When tetragonal Tl4SnTe2Se (space group I4/mcm) is calculated with PBE, the cell volume (Z = 4) is 1020 Å³ and the volume per atom is 31.88 Å³. When Th2S3-type titanium(III) oxide is calculated with r2SCAN, the cell volume (20 atoms) is 180.0 Å³.